BaAl3Ge3 [Pm-3n]
functional: r²SCAN
cell volume: 351.4 Å³
number of atoms in the cell: 14
volume per atom: 25.10 Å³

Cd<sub>4</sub>MgS<sub>4</sub>Se [R3m]
functional: r2SCAN0+SOC
volume of the conventional unit cell (hexagonal axes): 757.1 Å³
number of formula units Z: 3

HfNb5Mo6 [Immm]
functional: r²SCAN
unit cell volume (24 atoms): 405.4 Å³
volume per atom: 16.89 Å³

CsZr<sub>2</sub>As<sub>2</sub> [I4/mmm]
functional: PET-OMAD-S (machine-learned potential)
volume of the conventional unit cell (Z = 2): 304.2 Å³
volume per atom: 30.42 Å³

Fe<sub>2</sub>Pt<sub>7</sub> [P-31m]
functional: EAM (force field)
cell volume: 126.1 Å³
number of formula units Z: 1

AgAl<sub>3</sub>As<sub>2</sub>Se<sub>2</sub> [P-4m2]
functional: rMS-RPBEl
volume of the conventional unit cell (8 atoms): 194.8 Å³

Ag<sub>16</sub>Ga<sub>7</sub>B<sub>8</sub>AsS<sub>32</sub> [I-4]
functional: r2SCANh
volume of the unit cell (128 atoms): 2420 Å³
volume per atom: 18.91 Å³

Sr<sub>2</sub>MnRuO<sub>6</sub> [P2/c]
functional: HSE
volume of the conventional unit cell (20 atoms): 231.8 Å³

MgNiF<sub>5</sub> [P2<sub>1</sub>/c]
functional: r2SCAN+U
cell volume V (Z = 4): 314.4 Å³

Co<sub>4</sub>Fe<sub>3</sub>Ni [P-4m2]
functional: r²SCAN
volume of the unit cell: 89.44 Å³
number of atoms in the cell: 8
volume per atom: 11.18 Å³

ScZrInGa [P4mm]
functional: OFR2
unit cell volume: 79.39 Å³
number of atoms in the cell: 4

K2O [Imma]
functional: HSE
unit cell volume (Z = 4): 525.8 Å³
volume per atom: 43.82 Å³

CoP2O6 [C2/c]
functional: r2SCAN+U
cell volume V (72 atoms): 858.2 Å³

Li<sub>8</sub>PtO<sub>6</sub> [R-3]
functional: GGA-PBEsol
unit-cell volume (hexagonal axes, Z = 3): 377.8 Å³

alpha-tantalum hemicarbide [P-3m1]
functional: r²SCAN
unit cell volume (Z = 1): 41.53 Å³

BZO (BaZrO<sub>3</sub>) [R-3]
functional: GGA-PBEsol
unit cell volume (hexagonal axes): 479.9 Å³
number of formula units Z: 6

Bi<sub>4</sub>Se<sub>3</sub> [C2/m]
functional: rev-vdW-DF2
unit cell volume (Z = 2): 429.4 Å³

Ba3Lu2TcO9 [P-3m1]
functional: r²SCAN
volume of the conventional unit cell: 222.3 Å³
number of formula units Z: 1
volume per atom: 14.82 Å³

CaY<sub>2</sub>Te<sub>3</sub> [P-3m1]
functional: r2SCAN+rVV10
unit-cell volume (6 atoms): 178.8 Å³

La<sub>2</sub>CrO<sub>6</sub> [C2/c]
functional: r2SCAN+rVV10
volume of the conventional unit cell (36 atoms): 506.3 Å³

L12 VCo<sub>3</sub>
functional: HISS
cell volume V: 40.68 Å³
number of atoms in the cell: 4
volume per atom: 10.17 Å³

Sn2Te3 [R-3m]
functional: r²SCAN
cell volume V (hexagonal axes, Z = 3): 491.8 Å³

UPt<sub>2</sub>Ga [P6<sub>3</sub>/mmc]
functional: r²SCAN
unit cell volume (Z = 2): 152.6 Å³

Ti<sub>3</sub>MoN<sub>5</sub> [C2/m]
functional: r²SCAN
volume of the conventional unit cell: 1062 Å³
number of formula units Z: 12

SmRh<sub>3</sub>Ge<sub>2</sub> [Imma]
functional: r²SCAN
unit cell volume: 405.8 Å³
number of atoms in the cell: 24

Hf2WAl2Ga [C2/m]
functional: r²SCAN
volume of the conventional unit cell: 207.0 Å³
number of formula units Z: 2
volume per atom: 17.25 Å³

M-fergusonite lutetium niobate
functional: MACE-MPA-0+D3(BJ) (machine-learned potential)
cell volume V (Z = 4): 285.8 Å³
volume per atom: 11.91 Å³

hexagonal La2O3 [P-3m1]
functional: r²SCAN
cell volume (Z = 1): 82.15 Å³

ScIrGaAl<sub>4</sub> [P4/mmm]
functional: r²SCAN
cell volume V: 118.2 Å³
number of atoms in the cell: 7
volume per atom: 16.89 Å³

Co<sub>2</sub>Ag<sub>3</sub>Ir<sub>3</sub> [Amm2]
functional: MACE-MPA-0 (machine-learned potential)
unit cell volume (16 atoms): 237.7 Å³
volume per atom: 14.86 Å³

Ba<sub>2</sub>CeNiO<sub>5</sub> [Cmc2<sub>1</sub>]
functional: r2SCAN+U
volume of the unit cell: 601.6 Å³
number of formula units Z: 4

TiSn<sub>2</sub>S<sub>2</sub>Te<sub>2</sub>Se<sub>2</sub> [C2/m]
functional: rev-vdW-DF2
unit cell volume: 468.7 Å³
number of formula units Z: 2